r2SCAN predicts that Ca$_3$Mg$_5$ (No. 65) has a formation energy from the elements of -0.03 eV atom⁻¹.
PBEsol gives disodium tellurite (No. 150) a formation energy from the elements of -1.45 eV atom⁻¹. As measured, Na2TeO3 (P21/c) has a formation enthalpy of -1003 kJ/mol.
PBEsol predicts that YIn$_2$AlN$_4$ (No. 6) has a formation energy from the elements of -0.73 eV atom⁻¹.
r2SCAN predicts that aluminium telluride (No. 109) has a formation energy from the elements of -0.55 eV atom⁻¹. Measurements on Al2Te3 (phase not stated) find a formation enthalpy of -0.676 eV/atom (298 K, combustion microbomb calorimetry).
mBEEF predicts that LaYIr$_4$ (No. 216) (remark: doubtful: it includes the strain energy of another functional's geometry) has a formation energy from the elements of -0.78 eV atom⁻¹.
PBEsol predicts that FeCoNi (No. 38) has a formation energy from the elements of -0.01 eV atom⁻¹.
r2SCAN+U gives LiFe$_2$CrRh$_2$O$_8$ (No. 96) a formation energy from the elements of -1.64 eV atom⁻¹.
r2SCAN predicts that Sr$_2$Y$_3$ScO$_8$ (No. 31) has a formation energy from the elements of -3.63 eV atom⁻¹.